Calculated properties

compound & symmetry & method & result \\
\hline
Sr2Zn3Al4Sn & P-4m2 & r2SCAN & ρλ along the worst axis 63.6 ×10⁻¹⁶ Ω m² \\
La2Pd3Ga4Al & P-4m2 & r2SCAN & ρλ along the worst axis 34.1 ×10⁻¹⁶ Ω m² \\
MnCoSn4 & I422 & r2SCAN & ρλ along the worst axis 54.4 ×10⁻¹⁶ Ω m² \\
MgRuIn2 & Cmcm & r2SCAN & ρλ along the worst axis 53.0 ×10⁻¹⁶ Ω m² \\
Sr2NiSn3 & Fmmm & r2SCAN & ρλ along the worst axis 48.4 ×10⁻¹⁶ Ω m² \\
La4Ag & I4/mmm & r2SCAN & ρλ along the worst axis 52.8 ×10⁻¹⁶ Ω m²; current spin polarisation P -24 % \\
SrNi5Sn3 & Cmcm & r2SCAN & ρλ along the worst axis 29.0 ×10⁻¹⁶ Ω m² \\
ordered SrRuGe0.5Si0.5 & P4mm & r2SCAN & ρλ along the worst axis 120 ×10⁻¹⁶ Ω m² \\